Computed values

Ba2AlV2F11 in P3_2; r²SCAN+U; principal component of the electric field gradient at the aluminum site: 2.08 ×10²¹ V/m²; Al-site field-gradient asymmetry parameter: 0.53; Al quadrupolar coupling constant C_Q (absolute value): 7.37 MHz; highest zero-field quadrupole resonance frequency of the Al nuclei: 2.11 MHz
Ca3In4Sn in Cmcm; r2SCAN; principal component of the electric field gradient at the tin site: -15.7 ×10²¹ V/m²; Sn-site field-gradient asymmetry parameter: 0.48
BaScCo4P4 in P4/mmm; r2SCAN; principal component of the electric field gradient at the barium site: -10.8 ×10²¹ V/m²; Ba-site field-gradient asymmetry parameter: 0.00; Ba quadrupolar coupling constant C_Q (absolute value): 61.6 MHz; highest zero-field quadrupole resonance frequency of the Ba nuclei: 30.8 MHz; principal component of the electric field gradient at the scandium site: -1.23 ×10²¹ V/m²; Sc-site field-gradient asymmetry parameter: 0.00
Pd5CuAu6 in Cmmm; r2SCAN; principal component of the electric field gradient at the copper site: -0.05 ×10²¹ V/m²; Cu quadrupolar coupling constant C_Q (absolute value): 0.270 MHz; highest zero-field quadrupole resonance frequency of the Cu nuclei: 0.135 MHz
NaSn2IBr4 in C2/m; r²SCAN+rVV10; principal component of the electric field gradient at the iodine site: -30.2 ×10²¹ V/m²; I-site field-gradient asymmetry parameter: 0.49; I quadrupolar coupling constant C_Q (absolute value): 502 MHz; highest zero-field quadrupole resonance frequency of the I nuclei: 144 MHz
CsLaGeI6 in P312; r²SCAN+rVV10; principal component of the electric field gradient at the iodine site: 19.9 ×10²¹ V/m²; I-site field-gradient asymmetry parameter: 0.69; I quadrupolar coupling constant C_Q (absolute value): 331 MHz; highest zero-field quadrupole resonance frequency of the I nuclei: 92.1 MHz
Cu3O2F2 in P2_1/c; r²SCAN+U; principal component of the electric field gradient at the oxygen site: -2.48 ×10²¹ V/m²; O-site field-gradient asymmetry parameter: 0.44; O quadrupolar coupling constant C_Q (absolute value): 1.53 MHz; highest zero-field quadrupole resonance frequency of the O nuclei: 0.444 MHz; principal component of the electric field gradient at the fluorine site: 5.26 ×10²¹ V/m²; F-site field-gradient asymmetry parameter: 0.88
CaPa(PO4)2 in P-1; r2SCAN; principal component of the electric field gradient at the calcium site: 2.00 ×10²¹ V/m²; Ca-site field-gradient asymmetry parameter: 0.38; Ca quadrupolar coupling constant C_Q (absolute value): 1.98 MHz; highest zero-field quadrupole resonance frequency of the Ca nuclei: 0.418 MHz